Computed values

Cs₂Mg₃SnAs₄ (Cm) was studied in r2SCAN+rVV10, where its pressure derivative of the band gap equals 29.2 meV/GPa, its calculated band-gap deformation potential dE_g/d ln V equals -0.99 eV, its calculated volume deformation potential of the minimum direct band gap equals -0.99 eV and its bulk modulus (K) equals 34.0 GPa.
ZrP₂Se₆ (R3) (300 K) was studied in r2SCAN+rVV10, where its 3rd-order/2nd-order force ratio in percent for thermal displacements with classical statistics equals 17, its % of heat-carrying phonon scattering from 4ph processes equals 7 and its wave-like tunneling share of κ_L in percent equals 3.
SrYPd₂In₄ (Amm2) was studied in r²SCAN, where its Drude plasma frequency equals 3.95 eV, its v_F,rms equals 5.34 ×10⁵ m/s, its bulk resistivity × electron mean free path equals 18.2 ×10⁻¹⁶ Ω m², its lowest free-carrier plasma energy equals 3.76 eV, its plasma frequency along the direction where it is highest equals 4.20 eV and its figure of merit ρλ along the optimal transport axis equals 16.5 ×10⁻¹⁶ Ω m².
UPt₄Ge₁₂ (Im-3) was studied in r²SCAN, where its Drude plasma frequency equals 3.30 eV, its v_F,rms equals 3.82 ×10⁵ m/s, its bulk resistivity × electron mean free path equals 20.1 ×10⁻¹⁶ Ω m² and its charge-current spin polarization P_j equals -1 %.